DFT results

[DFT-r2SCAN] YbGa5 [#139]: distance to the convex hull = 5 meV atom⁻¹, cohesive energy of the solid = 3.06 eV atom⁻¹, total DOS at the Fermi energy = 0.29 per eV per atom, γ_bare = 4.14 mJ/(mol K²), mass density = 7.46 g/cm^3, E_form (SOC) = -0.350 eV atom⁻¹